First-principles data

compound & functional & result \\
\hline
C in Ga21In15N36 (700 nm thick, doping 1E17 cm-3) & VASP (PBE+U) & defect level (VBM = 0) 0.6839 eV; voltage under open-circuit conditions 1.49 V \\
C in 800 nm of Ga18In18N36, doped to 4e16 cm⁻³ & VASP (PBE+U) & defect level (VBM = 0) 0.7935 eV; base-10 logarithm of the dark current density -14.5 A/cm² \\
carbon–silicon defect pair in the GaN lattice & VASP (PBE+U) & defect level (VBM = 0) 0.3469 eV; hole capture barrier ΔEb 0.000229 eV; T_peak (DLTS) 162 K; radiative capture coefficient for electrons 4.08 10⁻¹³ cm³/s \\
Ga19In17N36:Hg (thickness 1000 nm, background doping 3e16 cm⁻³) & VASP (HSE06 on PBE+U geometries) & defect level (VBM = 0) 0.7583 eV; voltage under open-circuit conditions 1.34 V \\
Ba in 30 nm of Ga25In11N36 & HSE06 with charge correction, with the valence edge from PBE+U shifted to HSE06 & defect level (VBM = 0) 1.121 eV \\
10-nm-thick C-doped Ga20In16N36 & VASP (HSE06 on PBE+U geometries) & defect level (VBM = 0) 0.9187 eV; classical barrier for electron capture 0.160 eV; log10 of the nonradiative SRH lifetime -8.31 s; IQE at J = 1000 A/cm² 30.6 % \\
Zn point defect in the Al14Ga22N36 host & VASP (PBE) & defect level (VBM = 0) 0.3615 eV; hole capture barrier ΔEb 0.181 eV; T_peak (DLTS) 193 K; emitted photon energy hν 3.66 eV \\
Be point defect in the Al26Ga10N36 host & VASP (PBE+U) & defect level (VBM = 0) 0.9994 eV; log10 hole capture coefficient -5.01 cm³/s; emitted photon energy hν 2.78 eV; radiative capture coefficient for electrons 0.178 10⁻¹³ cm³/s \\
Ca point defect in the Ga32In4N36 host & VASP (PBE+U) & defect level (VBM = 0) 0.6000 eV; hole capture barrier ΔEb 0.0179 eV; log10 hole capture coefficient -5.64 cm³/s; radiative capture coefficient for electrons 0.116 10⁻¹³ cm³/s \\
Ba point defect in the GaN host & VASP (HSE06 on PBE+U geometries) & defect level (VBM = 0) 1.312 eV; hole capture barrier ΔEb 0.401 eV; log10 hole capture coefficient -10.2 cm³/s; radiative capture coefficient for electrons 0.0751 10⁻¹³ cm³/s \\
Ca in Al6Ga30N36 & VASP (PBE+U) & defect level (VBM = 0) 0.7997 eV; hole capture barrier ΔEb 0.0577 eV; log10 hole capture coefficient -5.93 cm³/s; radiative capture coefficient for electrons 0.165 10⁻¹³ cm³/s \\
Ba in 4 nm of Ga23In13N36 & HSE06 with charge correction, with the valence edge from PBE+U shifted to HSE06 & defect level (VBM = 0) 1.032 eV \\
C in 10 nm of Ga22In14N36 & VASP (HSE06 on PBE+U geometries) & defect level (VBM = 0) 0.7994 eV; classical barrier for electron capture 0.331 eV; log10 of the nonradiative SRH lifetime -5.97 s; log10 of the internal quantum efficiency (IQE) at 10 A/cm² 1.89 % \\